DFT results

| formula | space group | functional | DOS at E_F [per eV per atom] |
|---|---|---|---|
| Li3Ce3MnSe8 | #166 | r2SCAN meta-GGA | 1.04 |
| Mg8Ni2Rh | C2/m | r2SCAN meta-GGA | 0.39 |
| Cs2OsP2 | #72 | r2SCAN+rVV10 | 0.57 |
| BaMg2Ga | #63 | r2SCAN meta-GGA | 0.58 |
| AgAu7In2Sb2 | #12 | r2SCAN meta-GGA | 0.34 |
| Sc2InAl | #65 | r2SCAN meta-GGA | 0.54 |
| PdPt2Te2 | #2 | r2SCAN meta-GGA | 0.39 |
| PdGa12Al6 | R-3 | r2SCAN meta-GGA | 0.33 |
| Y2Ni4ZnGa3 | P-4m2 | r2SCAN meta-GGA | 0.62 |
| Hf3NbC4 | #65 | r2SCAN meta-GGA | 0.19 |
| Pd2AuTe3 | P-3m1 | r2SCAN meta-GGA | 0.37 |
| NbCoNiGa | F-43m | r2SCAN meta-GGA | 0.52 |